First-principles data

Within r2SCAN, NiSeO3 [Pnma] is found to have a conventional cell volume (Z = 4) of 218.0 Å³.
Within GFN1-xTB (tight binding), Al3GaP4 [P-43m] is found to have a cell volume V of 173.2 Å³ and a number of formula units Z of 1.
Within r2SCAN, HgCdTe2 [P213] is found to have a unit cell volume of 513.1 Å³ and a number of formula units Z of 4.
Within r2SCAN+rVV10, NiGeS [Pca21] is found to have a unit cell volume of 175.7 Å³ and a number of formula units Z of 4.
Within RPBE, ilmenite (FeTiO3) is found to have a unit cell volume (hexagonal axes, Z = 6) of 326.7 Å³ and a volume per atom of 10.89 Å³.
TaMoCo6 [P4/mmm] was studied in EAM (force field), where its unit cell volume (8 atoms) equals 98.36 Å³.
Ba2ZnRhO6 [Fm-3m] was studied in r2SCAN, where its conventional cell volume equals 525.6 Å³ and its number of formula units Z equals 4.
Ta2Rh [I4/mcm] was studied in PET-OMAD-S (machine-learned potential), where its volume of the conventional unit cell (12 atoms) equals 199.7 Å³.
Hg2Zn3Te5 [R3m] was studied in PET-MAD-S 1.6 (machine-learned potential), where its volume of the conventional unit cell (hexagonal axes) equals 936.2 Å³, its number of atoms in the cell equals 30 and its volume per atom equals 31.21 Å³.
Within r2SCAN, CoNiIr3In2 [P1] is found to have a conventional cell volume of 1033 Å³, a number of atoms in the cell of 63 and a volume per atom of 16.40 Å³.
Fe3Ni2 [I4/mmm] was studied in PBEsol, where its cell volume V (Z = 2) equals 108.3 Å³.
Within PET-MAD-S 1.6 (machine-learned potential), Sc5AsTe4 [Immm] is found to have a cell volume V of 489.3 Å³, a number of formula units Z of 2 and a volume per atom of 24.46 Å³.
ZnMg2 [I4/mcm] was studied in HSE06, where its unit cell volume equals 241.3 Å³, its number of formula units Z equals 4 and its volume per atom equals 20.11 Å³.
Within MACE-MPA-0 (machine-learned potential), AuInSe2 [P3m1] is found to have a unit cell volume of 120.2 Å³ and a number of formula units Z of 1.
PtHgF6 [R-3] was studied in r2SCAN, where its conventional cell volume (hexagonal axes) equals 339.2 Å³ and its number of formula units Z equals 3.
Ba3Rh2Bi4 [C2/m] was studied in r2SCAN+rVV10, where its volume of the conventional unit cell equals 563.8 Å³, its number of atoms in the cell equals 18 and its volume per atom equals 31.32 Å³.
Within MS-B86bl, MgScGe2 [P4/mmm] is found to have a unit cell volume of 74.12 Å³ and a number of formula units Z of 1.
Within EAM (force field), Ta2TiNi3Al18 [C2] is found to have a volume of the conventional unit cell (48 atoms) of 768.2 Å³.
ScMn6Ge6 [P6/mmm] was studied in LDA, where its unit-cell volume (13 atoms) equals 171.9 Å³ and its volume per atom equals 13.23 Å³.
NaBiZr2O6 [C2/m] was studied in MACE-MPA-0 (machine-learned potential), where its volume of the unit cell (Z = 2) equals 355.9 Å³.
V6AsP [Pm-3] was studied in r2SCAN, where its conventional cell volume equals 100.8 Å³ and its number of formula units Z equals 1.
MgAlGaS2Se2 [P1] was studied in HSE06, where its conventional cell volume equals 168.1 Å³ and its number of formula units Z equals 1.
C26H16S2 [P2/c] was studied in rVV10, where its unit-cell volume equals 897.6 Å³ and its number of formula units Z equals 2.
Within PET-OMat-S (machine-learned potential), Ge2BiSbTe5 [Cm] is found to have a volume of the unit cell (Z = 2) of 599.5 Å³.
Within r2SCAN, bcc Mg is found to have a unit cell volume (2 atoms) of 44.78 Å³ and a volume per atom of 22.39 Å³.
Within r2SCAN, Li4Ba3Bi4 [Immm] is found to have a unit cell volume of 675.4 Å³ and a number of atoms in the cell of 22.
LaAu [Pnma] was studied in rVV10, where its unit cell volume equals 228.2 Å³ and its number of formula units Z equals 4.
KBa2InBr6 [R3] was studied in rMS-RPBEl, where its unit cell volume (hexagonal axes, Z = 3) equals 1403 Å³ and its volume per atom equals 46.76 Å³.
Within PBEsol, YNiAl2 [Cmcm] is found to have a unit-cell volume (16 atoms) of 277.7 Å³ and a volume per atom of 17.35 Å³.
Ti6In2P [P-62m] was studied in MS-PBEl, where its cell volume equals 159.1 Å³ and its number of atoms in the cell equals 9.
Si3C [R3m] was studied in PBE, where its cell volume V (hexagonal axes, Z = 3) equals 178.9 Å³.
Within HSE06, LiLaS2 [P-3m1] is found to have a cell volume V (Z = 1) of 95.30 Å³.